r2SCAN with HSE06 band edges gives a vanadium atom occupying a Ti lattice site in orthorhombic TiGeO4 (Cmmm, No. 65) a zero phonon line (hole capture at charge 0) of 1.70 eV, a relaxation energy (hole capture at charge 0) of 0.86 eV, a mean phonon energy (hole capture at charge 0) of 77 meV, a lower bound on the Huang Rhys factor (hole capture at charge 0) of 11.2 and an emission peak if radiative (hole capture at charge 0) of 0.84 eV.